{"compound": "RhO2", "space_group": "P42/mnm", "method": "r2SCAN", "bandwidth of hyperbolic dispersion [eV]": 0.00, "chroma C*": 14, "L* value": 58, "CIELAB red–green component": 0.00, "b* color value (+ yellow, − blue)": -14, "minimum plasma frequency over polarization directions [eV]": 2.93}
{"compound": "HgO3Pb", "space_group": "R-3c", "method": "r2SCAN", "bandwidth of hyperbolic dispersion [eV]": 0.00, "chroma C*": 1, "L* value": 53, "CIELAB red–green component": 1, "b* color value (+ yellow, − blue)": -1, "integrated solar absorptance A_sol of an optically flat surface [%]": 78}
{"compound": "AuBaSb", "space_group": "P63/mmc", "method": "r2SCAN", "bandwidth of hyperbolic dispersion [eV]": 0.00, "chroma C*": 11, "L* value": 76, "CIELAB red–green component": -3, "b* color value (+ yellow, − blue)": 10, "integrated solar absorptance A_sol of an optically flat surface [%]": 58}
{"compound": "Na2Cd3SnAs4", "space_group": "Cm", "method": "r²SCAN+rVV10", "bandwidth of hyperbolic dispersion [eV]": 0.00, "chroma C*": 5, "L* value": 66, "CIELAB red–green component": 1, "b* color value (+ yellow, − blue)": -5, "integrated solar absorptance A_sol of an optically flat surface [%]": 66}
{"compound": "GaNaPt", "space_group": "Pnma", "method": "r2SCAN", "bandwidth of hyperbolic dispersion [eV]": 0.00, "chroma C*": 7, "L* value": 83, "CIELAB red–green component": 1, "b* color value (+ yellow, − blue)": 7, "minimum plasma frequency over polarization directions [eV]": 3.81}
{"compound": "Ni2Si2Th", "space_group": "I4/mmm", "method": "r2SCAN", "bandwidth of hyperbolic dispersion [eV]": 0.00, "chroma C*": 3, "L* value": 75, "CIELAB red–green component": -2, "b* color value (+ yellow, − blue)": 2, "minimum plasma frequency over polarization directions [eV]": 4.21}
{"compound": "AlLiPdSi", "space_group": "F-43m", "method": "r2SCAN", "bandwidth of hyperbolic dispersion [eV]": 0.00, "chroma C*": 5, "L* value": 76, "CIELAB red–green component": -1, "b* color value (+ yellow, − blue)": -5, "minimum plasma frequency over polarization directions [eV]": 4.54}
{"compound": "CHf3In", "space_group": "Pm-3m", "method": "r2SCAN", "bandwidth of hyperbolic dispersion [eV]": 0.00, "chroma C*": 11, "L* value": 73, "CIELAB red–green component": -1, "b* color value (+ yellow, − blue)": -11, "minimum plasma frequency over polarization directions [eV]": 3.48}
{"compound": "Lu3Pd2CuAl3", "space_group": "P-62m", "method": "r2SCAN", "bandwidth of hyperbolic dispersion [eV]": 0.00, "chroma C*": 4, "L* value": 79, "CIELAB red–green component": -3, "b* color value (+ yellow, − blue)": 2, "minimum plasma frequency over polarization directions [eV]": 3.93}
{"compound": "Mg3Pd", "space_group": "Fm-3m", "method": "r2SCAN", "bandwidth of hyperbolic dispersion [eV]": 0.00, "chroma C*": 14, "L* value": 80, "CIELAB red–green component": -10, "b* color value (+ yellow, − blue)": -9, "minimum plasma frequency over polarization directions [eV]": 7.53}
{"compound": "Li3Hg", "space_group": "Fm-3m", "method": "r2SCAN", "bandwidth of hyperbolic dispersion [eV]": 0.00, "chroma C*": 6, "L* value": 96, "CIELAB red–green component": -2, "b* color value (+ yellow, − blue)": 5, "minimum plasma frequency over polarization directions [eV]": 6.80}
{"compound": "alpha-pentatantalum trisilicide", "method": "r²SCAN+rVV10", "bandwidth of hyperbolic dispersion [eV]": 0.00, "chroma C*": 5, "L* value": 77, "CIELAB red–green component": 0.00, "b* color value (+ yellow, − blue)": 5, "minimum plasma frequency over polarization directions [eV]": 3.97}
{"compound": "Cd3Sr", "space_group": "Cmcm", "method": "r2SCAN", "bandwidth of hyperbolic dispersion [eV]": 0.00, "chroma C*": 3, "L* value": 82, "CIELAB red–green component": 2, "b* color value (+ yellow, − blue)": -2, "minimum plasma frequency over polarization directions [eV]": 3.91}
{"compound": "GeLiMgNi", "space_group": "F-43m", "method": "r2SCAN", "bandwidth of hyperbolic dispersion [eV]": 0.00, "chroma C*": 35, "L* value": 56, "CIELAB red–green component": 21, "b* color value (+ yellow, − blue)": -28, "minimum plasma frequency over polarization directions [eV]": 6.00}
{"compound": "Ca3PbSn2", "space_group": "P4/mmm", "method": "r2SCAN", "bandwidth of hyperbolic dispersion [eV]": 0.21, "chroma C*": 20, "L* value": 80, "CIELAB red–green component": 5, "b* color value (+ yellow, − blue)": 19, "minimum plasma frequency over polarization directions [eV]": 2.47}
{"compound": "Y3Si2C2", "space_group": "Cmmm", "method": "r²SCAN+rVV10", "bandwidth of hyperbolic dispersion [eV]": 0.00, "chroma C*": 3, "L* value": 70, "CIELAB red–green component": 0.00, "b* color value (+ yellow, − blue)": 3, "minimum plasma frequency over polarization directions [eV]": 2.10}
{"compound": "CaLuPd2", "space_group": "P4/mmm", "method": "r2SCAN", "bandwidth of hyperbolic dispersion [eV]": 0.00, "chroma C*": 20, "L* value": 83, "CIELAB red–green component": 3, "b* color value (+ yellow, − blue)": 20, "minimum plasma frequency over polarization directions [eV]": 5.81}
{"compound": "CScTeZr2", "space_group": "Cmcm", "method": "r2SCAN", "bandwidth of hyperbolic dispersion [eV]": 0.00, "chroma C*": 8, "L* value": 71, "CIELAB red–green component": 4, "b* color value (+ yellow, − blue)": 7, "minimum plasma frequency over polarization directions [eV]": 2.39}
{"compound": "SbTe4Y", "space_group": "P4/nmm", "method": "r²SCAN+rVV10", "bandwidth of hyperbolic dispersion [eV]": 0.99, "chroma C*": 16, "L* value": 82, "CIELAB red–green component": 2, "b* color value (+ yellow, − blue)": 16, "minimum plasma frequency over polarization directions [eV]": 0.65}
{"compound": "Mg2NiY", "space_group": "Cmcm", "method": "r2SCAN", "bandwidth of hyperbolic dispersion [eV]": 0.00, "chroma C*": 4, "L* value": 84, "CIELAB red–green component": -1, "b* color value (+ yellow, − blue)": -3, "minimum plasma frequency over polarization directions [eV]": 2.84}
{"compound": "Ta8Ti", "space_group": "I4/mmm", "method": "r2SCAN", "bandwidth of hyperbolic dispersion [eV]": 0.00, "chroma C*": 14, "L* value": 69, "CIELAB red–green component": 14, "b* color value (+ yellow, − blue)": -1, "minimum plasma frequency over polarization directions [eV]": 6.30}
{"compound": "AcSbTe3S", "space_group": "P4/nmm", "method": "r²SCAN+rVV10", "bandwidth of hyperbolic dispersion [eV]": 2.80, "chroma C*": 6, "L* value": 86, "CIELAB red–green component": 1, "b* color value (+ yellow, − blue)": 6, "minimum plasma frequency over polarization directions [eV]": 0.25}
{"compound": "CaBe2Ge2-type Pd2Sb2Sr", "method": "r2SCAN", "bandwidth of hyperbolic dispersion [eV]": 0.00, "chroma C*": 36, "L* value": 76, "CIELAB red–green component": 3, "b* color value (+ yellow, − blue)": 36, "minimum plasma frequency over polarization directions [eV]": 2.57}
{"compound": "LiCuAl5", "space_group": "P4/mmm", "method": "r2SCAN", "bandwidth of hyperbolic dispersion [eV]": 0.00, "chroma C*": 4, "L* value": 88, "CIELAB red–green component": -1, "b* color value (+ yellow, − blue)": -4, "minimum plasma frequency over polarization directions [eV]": 6.83}
{"compound": "LiTlSb2", "space_group": "P4/mmm", "method": "r²SCAN+rVV10", "bandwidth of hyperbolic dispersion [eV]": 0.00, "chroma C*": 1, "L* value": 81, "CIELAB red–green component": 0.00, "b* color value (+ yellow, − blue)": 1, "minimum plasma frequency over polarization directions [eV]": 3.30}
{"compound": "PtSbZn", "space_group": "F-43m", "method": "r2SCAN", "bandwidth of hyperbolic dispersion [eV]": 0.00, "chroma C*": 4, "L* value": 71, "CIELAB red–green component": 4, "b* color value (+ yellow, − blue)": -1, "minimum plasma frequency over polarization directions [eV]": 6.65}
{"compound": "Mo2Ga2C", "space_group": "P63/mmc", "method": "r2SCAN", "bandwidth of hyperbolic dispersion [eV]": 0.26, "chroma C*": 2, "L* value": 78, "CIELAB red–green component": 0.00, "b* color value (+ yellow, − blue)": 1, "minimum plasma frequency over polarization directions [eV]": 1.38}
{"compound": "LiSrBi2I", "space_group": "P4/nmm", "method": "r2SCAN", "bandwidth of hyperbolic dispersion [eV]": 1.41, "chroma C*": 14, "L* value": 83, "CIELAB red–green component": -1, "b* color value (+ yellow, − blue)": 14, "minimum plasma frequency over polarization directions [eV]": 0.36}
{"compound": "CaHgMg", "space_group": "Pnma", "method": "r2SCAN", "bandwidth of hyperbolic dispersion [eV]": 0.00, "chroma C*": 6, "L* value": 89, "CIELAB red–green component": -2, "b* color value (+ yellow, − blue)": 6, "minimum plasma frequency over polarization directions [eV]": 3.60}
{"compound": "Ga2MgPt", "space_group": "Fm-3m", "method": "r2SCAN", "bandwidth of hyperbolic dispersion [eV]": 0.00, "chroma C*": 2, "L* value": 81, "CIELAB red–green component": 1, "b* color value (+ yellow, − blue)": 2, "minimum plasma frequency over polarization directions [eV]": 5.83}
{"compound": "AuMg2Sr", "space_group": "Cmcm", "method": "r2SCAN", "bandwidth of hyperbolic dispersion [eV]": 0.00, "chroma C*": 10, "L* value": 80, "CIELAB red–green component": 5, "b* color value (+ yellow, − blue)": -9, "minimum plasma frequency over polarization directions [eV]": 3.70}
{"compound": "NiPt2Si", "space_group": "I4/mcm", "method": "r2SCAN", "bandwidth of hyperbolic dispersion [eV]": 0.00, "chroma C*": 2, "L* value": 82, "CIELAB red–green component": 0.00, "b* color value (+ yellow, − blue)": 2, "minimum plasma frequency over polarization directions [eV]": 1.63}